Crystal  Space group  System  Method  Remark  Result  experimental value
tetragonal ordered Ga₀.₅Al₀.₅Sb  P4̄m2  -  HSE06  -  calculated minimum direct energy gap 1.27 eV  -
rhombohedral SrBi₂SnO₆  R3  -  HSE06  -  calculated minimum direct energy gap 4.14 eV; calculated band gap including spin-orbit coupling 3.49 eV; calculated smallest direct gap including spin–orbit coupling (SOC) 3.51 eV  -
chalcopyrite BeSnP₂  -  -  HSE06  -  calculated minimum direct energy gap 1.76 eV; calculated band gap including spin-orbit coupling 1.60 eV; calculated smallest direct gap including spin–orbit coupling (SOC) 1.72 eV  -
Sr3ScRhO6  R-3c  -  GW (G0W0@r2SCAN)  -  calculated minimum direct energy gap 4.39 eV; QP weight at the VBM 0.76; quasiparticle weight at the conduction band minimum 0.77; calculated band gap including spin-orbit coupling 4.35 eV; calculated smallest direct gap including spin–orbit coupling (SOC) 4.37 eV  -
trigonal LaAg(SO₄)₂  P3̄m1  -  HSE06  -  calculated minimum direct energy gap 5.73 eV; calculated band gap including spin-orbit coupling 5.54 eV; calculated smallest direct gap including spin–orbit coupling (SOC) 5.63 eV  -
monoclinic Ba₆Ge₂NF  P2₁/c  -  HSE06  -  calculated minimum direct energy gap 0.80 eV; calculated band gap including spin-orbit coupling 0.79 eV  -
MoO(PO4)  P4/n  -  GW (G0W0@r2SCAN)  -  calculated minimum direct energy gap 3.11 eV; calculated band gap including spin-orbit coupling 2.91 eV; absolute energy difference between the majority- and minority-spin VBMs 2.59 eV; abs(E_CBM↑ − E_CBM↓) 0.00 eV; QP weight at the VBM 0.76; quasiparticle weight at the conduction band minimum 0.76  -
C2H7BF4N4O  P21/c  -  HSE06  -  calculated minimum direct energy gap 6.64 eV; calculated band gap including spin-orbit coupling 6.61 eV  -
triclinic C₁₁H₈Cl₂N₂OS  P1̄  -  HSE06  -  calculated minimum direct energy gap 4.38 eV; calculated band gap including spin-orbit coupling 4.36 eV  -
Ruddlesden-Popper K₃Cu₂F₇  -  -  HSE06  -  calculated minimum direct energy gap 3.53 eV  -
monoclinic K₃Bi₂ScTe₆  C2/m  -  HSE06  -  calculated minimum direct energy gap 2.31 eV; calculated band gap including spin-orbit coupling 1.37 eV; calculated smallest direct gap including spin–orbit coupling (SOC) 1.59 eV  -
RbAuZrS3  P21/m  -  r2SCAN+rVV10  -  calculated minimum direct energy gap 0.55 eV; calculated band gap including spin-orbit coupling 0.58 eV  -
orthorhombic Y₂BeO₄  Pnma  -  HSE06  -  calculated minimum direct energy gap 5.76 eV; calculated band gap including spin-orbit coupling 5.76 eV  -
tetragonal Li₂Ti₃Pd₂CuIn₃  I4̄m2  -  HSEsol  -  calculated minimum direct energy gap 0.47 eV; calculated band gap including spin-orbit coupling 0.34 eV; density 7.36 g/cc; signed distance to the hull of all other phases (positive above) 64 meV/atom  -
monoclinic Ba₂Gd(BO₃)₂Cl  P2₁/m  -  r²SCAN  -  calculated minimum direct energy gap 4.77 eV  -
monoclinic K₂PmYS₄  P2/m  -  HSE06  4f levels left out  calculated minimum direct energy gap 3.18 eV  -
monoclinic Ca₂ScMoO₆  C2/m  -  HSE06  -  calculated minimum direct energy gap 1.56 eV  -
InSbS4  I-4  -  HSE06  -  calculated minimum direct energy gap 2.78 eV  -
monoclinic CuGaSi₂N₄  Pc  -  HSE06  -  calculated minimum direct energy gap 3.36 eV  -
orthorhombic Na₂CrO₄  Cmcm  -  HSE06  -  calculated minimum direct energy gap 4.28 eV; calculated band gap including spin-orbit coupling 4.28 eV  -
trigonal ordered CaI₀.₅Br₁.₅  P3̄m1  -  HSE06  -  calculated minimum direct energy gap 5.28 eV; calculated band gap including spin-orbit coupling 5.06 eV; calculated smallest direct gap including spin–orbit coupling (SOC) 5.06 eV  -
monoclinic KAgYCl₅  C2/c  -  HSE06  -  calculated minimum direct energy gap 5.01 eV; calculated band gap including spin-orbit coupling 4.98 eV  -
2H-WSe₂  -  -  r2SCANh  -  calculated minimum direct energy gap 2.02 eV  smallest direct gap = 1.71 eV (2H, 77 K, A exciton transition energy, exciton binding not added)
monoclinic MnIn₂Ti₂S₆  C2/m  -  HSE06  -  calculated minimum direct energy gap 0.61 eV  -
tetragonal Yb₂CoH₅  I4mm  -  HSE06  -  calculated minimum direct energy gap 1.16 eV  -
Cs5Ce2F12  C2/m  -  HSE06  -  calculated minimum direct energy gap 0.20 eV  -
CaCO3  P21  -  HSE06  -  calculated minimum direct energy gap 7.03 eV; calculated band gap including spin-orbit coupling 6.95 eV  -
montroseite VO(OH)  -  -  r2SCAN+U  -  calculated minimum direct energy gap 0.81 eV  -
Ruddlesden-Popper Sr2TiO4  I4/mmm  on the r2SCAN structure  PBE0  -  calculated minimum direct energy gap 4.44 eV  -
rhombohedral Ba₃SeO₆  R3̄  -  HSE06  -  calculated minimum direct energy gap 4.82 eV; calculated band gap including spin-orbit coupling 4.82 eV; density 6.21 g/cc; signed distance to the hull of all other phases (positive above) 26 meV/atom  -
wurtzite AlN  P63mc  on the r2SCAN structure  mTASK  -  calculated minimum direct energy gap 6.02 eV  band gap = 6.2 eV (wurtzite, 300 K, direct)
HgIn2ICl  C2/m  -  r2SCAN+rVV10  -  calculated minimum direct energy gap 1.25 eV; calculated band gap including spin-orbit coupling 0.78 eV  -